Calculated properties

Calculations on a Zn_Sn center in Zn2SnSe4 (I-4) with r2SCAN+rVV10 with HSE06 band edges (remark: further charges may be stable) yield a zero-phonon line for electron capture in charge state -1 of 0.84 eV, a lattice reorganization energy λ (e⁻ capture, initial q = -1) of 0.34 eV, an average phonon energy ⟨ħω⟩ for electron trapping at a defect of charge -1 of 17 meV, a lower limit on the Huang–Rhys factor for electron capture by a center of charge -1 of 20.4, a classical activation energy for non-radiative electron capture by a centre of charge -1 of 0.18 eV and a luminescence peak if a centre of charge -1 captures an electron radiatively of 0.50 eV.

Calculations on an O_Sb center in Ba3Sr3Sb2N2 (P6_3/mmc) (site 2a: 0 0 0) with r2SCAN+rVV10 with HSE06 band edges (remark: further charges may be stable) yield a ZPL for capture of a valence-band hole (initial charge state 0) of 0.82 eV, an E_rel (h⁺ capture at q = 0) of 0.36 eV, an average phonon energy for hole capture in charge state 0 of 27 meV, a lower bound on the Huang–Rhys factor S for hole capture in charge state 0 of 13.1 and a photoluminescence peak energy for radiative recombination of a valence-band hole with the defect in charge state 0 of 0.46 eV.

With r2SCAN+rVV10 with HSE06 band edges, we obtain for a Br_O center in tungsten oxytetrabromide (WOBr4) (I4) a ZPL for capture of a valence-band hole (initial charge state 0) of 1.52 eV, an E_rel (h⁺ capture at q = 0) of 0.21 eV, an average phonon energy for hole capture in charge state 0 of 59 meV, a lower bound on the Huang–Rhys factor S for hole capture in charge state 0 of 3.6, a classical barrier for nonradiative hole capture in charge state 0 of 2.03 eV and a photoluminescence peak energy for radiative recombination of a valence-band hole with the defect in charge state 0 of 1.31 eV.

Calculations on a V_Te center in Zn3Te2Se (Cc) (site 4a: 0.39 0.25 0.64) with r2SCAN+rVV10 with HSE06 band edges (remark: further charges may be stable) yield a ZPL for capture of a valence-band hole (initial charge state +1) of 1.37 eV, an E_rel (h⁺ capture at q = +1) of 1.11 eV, an average phonon energy for hole capture in charge state +1 of 12 meV, a lower bound on the Huang–Rhys factor S for hole capture in charge state +1 of 95.7 and a classical barrier for nonradiative hole capture in charge state +1 of 0.01 eV.